DFT results

According to r²SCAN+rVV10, a Th3N4(0001) slab (space group #166) has an E_surf of 1.33 J m-2.
At the DFT (r2SCAN) level, a ZnCdTe2(11-20) slab (space group #156) (8.8 Å slab) shows an E_surf of 0.22 J m-2.
According to r²SCAN+rVV10, an IrCoCl6(15-1) slab (space group #15) (nonmagnetic calculation) has an E_surf of 0.87 J m-2.
At the EAM (force field) level, an AgAu(11-20) slab (space group #166) (5.9 Å slab) shows an E_surf of 1.12 J m-2.
According to DFT (PBE), a Ni2LiP2(001) slab (space group #139) (nonmagnetic calculation) has an E_surf of 0.88 J m-2.
According to PET-OMat-S (machine-learned potential), the (10-10) surface of HgZnS2 (space group P63mc) (10.2 Å film) has an E_surf of 0.26 J m-2.
According to DFT (r2SCAN), an InPd2Ba2(100) slab (space group #15) has an E_surf of 0.52 J m-2.
According to DFT (PBE), the (001) surface of CsRhSn4 (space group I4/mcm) (another cut) has an E_surf of 0.31 J m-2.
At the DFT (PBE) level, a Cu2As(001) slab (space group #129) shows an E_surf of 0.58 J m-2.
At the r²SCAN+rVV10 level, the (10-11) surface of hexagonal ReB2 (space group P63/mmc) shows an E_surf of 4.28 J m-2.
At the DFT (PBE) level, a GaInNAs(11-20) slab (space group #160) (5.6 Å slab) shows an E_surf of 0.15 J m-2.
At the r²SCAN+rVV10 level, a CsCl-type MoTa(210) slab shows an E_surf of 3.60 J m-2.
According to DFT (PBE), a Hf2MgO5(001) slab (space group #63) (15.5 Å slab) (remark: doubtful: it includes the strain energy of another functional's geometry) has an E_surf of 1.73 J m-2.
According to DFT (r2SCAN), a RuAcSi(001) slab (space group #129) has an E_surf of 0.37 J m-2.
At the optB86b-vdW level, the (112) surface of Cs2GeI4 (space group I4/mmm) shows an E_surf of 0.23 J m-2.
According to r²SCAN+rVV10, the (010) surface of LiCN (space group Pnma) has an E_surf of 0.23 J m-2.
According to r²SCAN+rVV10, a Zr4RbN5(0001) slab (space group #186) (a different cut) has an E_surf of 1.32 J m-2.
According to r²SCAN+rVV10, a SnMgI4(0001) slab (space group #156) has an E_surf of 0.10 J m-2.
According to SevenNet-0 (machine-learned potential), a TiHgN2(11-20) slab (space group #156) (3.4 Å slab) has an E_surf of 0.60 J m-2.
At the PET-OMat-S (machine-learned potential) level, a zinc-blende BiIn(110) slab (14.2 Å slab) shows an E_surf of 0.24 J m-2.
At the DFT (PBEsol) level, a beta-GaInO3(001) slab (17.7 Å slab) shows an E_surf of 1.44 J m-2.
At the DFT (PBEsol) level, the (110) surface of YVO4 (space group I41/amd) (10.1 Å film) shows an E_surf of 0.81 J m-2.
At the DFT (PBEsol) level, the (11-20) surface of MgGeN2 (space group R-3m) (8.9 Å film) shows an E_surf of 2.19 J m-2.
At the SevenNet-0 (machine-learned potential) level, a rock-salt TiN(001) slab (space group #225) (6.3 Å slab) shows an E_surf of 1.42 J m-2.